V₂Ni₉Pt intermetallic [P4/mmm] was studied in r2SCAN, where its unit cell volume (12 atoms) equals 133.9 Å³ and its volume per atom equals 11.16 Å³. Ti₃Ta₅ intermetallic [P4/mmm] was studied in PBEsol, where its unit cell volume equals 137.2 Å³ and its number of formula units Z equals 1. Within PBEsol, TiMoGeSi3 [C2] is found to have a unit cell volume (12 atoms) of 167.2 Å³. Within LDA, molybdenum monoboride [I4₁/amd] is found to have a cell volume of 159.9 Å³ and a number of formula units Z of 8.